First-principles data

At the r2SCAN+rVV10 level, B2TeF6 (space group P31) shows a net magnetic moment of 0.00 μB/formula unit. At the DFT-r2SCAN level, Mn2FeSn3 (space group Cmmm) (remark: other calculations of this phase find no net moment) shows a net magnetic moment of 8.62 μB/formula unit. According to r2SCAN+rVV10, tetragonal Ca2CdHgMo4O16 (space group P-4) has a net magnetic moment of 0.00 μB/formula unit. According to DFT-HSE06, tetragonal GeMgO8V2 (space group P-4) has a net magnetic moment of 0.00 μB/formula unit. According to DFT-r2SCAN, Ba3GeS4 (space group R3m) has a net magnetic moment of 0.00 μB/formula unit. According to r2SCAN+U, orthorhombic CuO6Ru2 (space group Immm) has a net magnetic moment of 0.00 μB/formula unit. At the r2SCAN+rVV10 level, tetragonal O2Ra5Sb2 (space group P4/mmm) shows a net magnetic moment of 0.00 μB/formula unit. According to optB86b-vdW, trigonal S5Se3VW3 (space group P3m1) (remark: another spin order may be lower) has a net magnetic moment of 0.75 μB/formula unit. At the DFT-HSE06 level, tetragonal BaCNTa (space group P4/nmm) shows a net magnetic moment of 0.00 μB/formula unit. According to HSE06+D3, rhombohedral PbSb2Te4 (space group R-3m) has a net magnetic moment of 0.00 μB/formula unit. According to r2SCAN+rVV10, tetragonal Ba2InO6V (space group P4mm) has a net magnetic moment of 0.00 μB/formula unit. At the DFT-r2SCAN level, CsHgF (space group P4/nmm) shows a net magnetic moment of 0.00 μB/formula unit. According to DFT-r2SCAN, orthorhombic AgF7HgNa2 (space group Imma) has a net magnetic moment of 0.00 μB/formula unit. At the r2SCAN+U level, rhombohedral CaMn2MoO12Ra4 (space group R3m) shows a net magnetic moment of 0.00 μB/formula unit. At the LDA+U level, monoclinic CuF4Pb (space group C2/m) (remark: another spin order may be lower) shows a net magnetic moment of 1.00 μB/formula unit. At the DFT-PBEsol level, tetragonal PPt5Y (space group P4/mmm) shows a net magnetic moment of 0.00 μB/formula unit. According to DFT-r2SCAN, orthorhombic Rh2S2Te (space group Pbcn) has a net magnetic moment of 0.00 μB/formula unit. According to DFT (LDA), VO2 (space group I4/m) (remark: other calculations of this phase find no net moment) has a net magnetic moment of 0.99 μB/formula unit. According to DFT-r2SCAN, monoclinic Sr(OH)Cl·H2O (space group Cm) has a net magnetic moment of 0.00 μB/formula unit. At the DFT-r2SCAN level, K16O7(O2) (space group I4/mmm) shows a net magnetic moment of 0.00 μB/formula unit. According to DFT-PBEsol, Ni7Sb (space group Fm-3m) (remark: another spin order may be lower) has a net magnetic moment of 1.83 μB/formula unit. According to DFT-HSE06, tetragonal Al2MnV (space group P4/mmm) (remark: another spin order may be lower) has a net magnetic moment of 3.80 μB/formula unit. At the r2SCAN+rVV10 level, trigonal Ge2MgTe5Zn (space group P3m1) shows a net magnetic moment of 0.00 μB/formula unit. According to DFT-r2SCAN, orthorhombic AgCuO (space group Cmme) has a net magnetic moment of 0.00 μB/formula unit.